Calculated properties

DFT (r2SCAN) run on Na2Ba(SeO3)2 [P-1, No. 2] finished: volume of the conventional unit cell (Z = 1) = 186.3 Å³, volume per atom = 16.94 Å³
MS0 run on W3Ru [Pm-3m] finished: cell volume = 60.85 Å³, number of atoms in the cell = 4